At the r²SCAN level, orthorhombic SrBi2PuO8 (Cmmm) shows an energy of formation of -1.9 eV per atom.
According to AM05, orthorhombic W2RuNi (Pmm2) (-1% uniaxial strain along [001]) (remark: doubtful: the average over energy may be far from the value at the Fermi level itself, and can even change the other way) has a density of states within about 0.2 eV of the Fermi level of 0.875 states/eV per atom.
According to r²SCAN, tetragonal YZnAsO (P4/nmm) (at 300 K) has a lattice thermal conductivity (a) of 6.5 W/(m K), a lattice thermal conductivity (b) of 6.5 W/(m K) and a lattice thermal conductivity (c) of 3.0 W/(m K).
According to r2SCAN + SOC, hole-type charge carriers in monoclinic KB21H18 (C2) (remark: The holes are so heavy that they may hop rather than move in bands, which the calculation assumes) has a Seebeck coefficient at 300 K (doping 1e+18 per cm³) of 744 μV/K, a Seebeck coefficient at 300 K (doping 1e+19 per cm³) of 545 μV/K, a Seebeck coefficient at 300 K (doping 1e+20 per cm³) of 346 μV/K and a Seebeck coefficient at 300 K (doping 1e+21 per cm³) of 146 μV/K.
According to LDA, tetragonal Zr2VMnGe2 (P-4m2) has a bulk modulus of 167 GPa.
At the r²SCAN level, Co2Ga3 (P-3m1) shows an energy of formation of -0.2 eV per atom.
At the PET-OMat-S (machine-learned potential) level, orthorhombic PdNi2B (Cmcm) shows an elastic Debye temperature of 379.4 K.
At the r²SCAN level, cubic Sc6Rh7Ga16 (Fm-3m) shows a colour CIELAB (L*) of 77, a colour CIELAB (a*) of -2, a colour CIELAB (b*) of 8 and a colour CIELAB (C*) of 8.
According to r2SCAN+U, tetragonal InMoOF2 (P4/mmm) has an elastic constant (C11) of 205 GPa, an elastic constant (C12) of 41.2 GPa, an elastic constant (C13) of 57.9 GPa, an elastic constant (C33) of 286 GPa, an elastic constant (C44) of 32.0 GPa and an elastic constant (C66) of 13.3 GPa.
At the r²SCAN level, hexagonal Ba3MgRh2O9 (P6_3/mmc) (at 600 K) shows a lattice thermal conductivity of 1.9 W/(m K), an isotopically pure lattice thermal conductivity of 1.9 W/(m K), a lattice thermal conductivity in 100 nm grains of 1.7 W/(m K), a lattice thermal diffusivity of 0.67 mm²/s, an isochoric heat capacity of 2.89 MJ/(m³ K) and a heat capacity weighted anharmonic linewidth percent of frequency of 3.9.
At the r²SCAN level, the (001) facet of orthorhombic WFeB (Pnma) (Fe termination above B) shows a surface energy of 3.2 J/m².
At the PBEsol level, FeTl3 (P42/mnm) shows a lowest optical phonon at the zone centre (negative if imaginary) of 21.56 cm⁻¹.